Calculated properties

We ran r²SCAN with HSE06 band edges on a Pdᵢ center in PdTiO₄ (space group I4₁md, #109) (remark: further charges may be stable) and found that its emission width at 300 K (hole capture at charge +3) is 0.42 eV.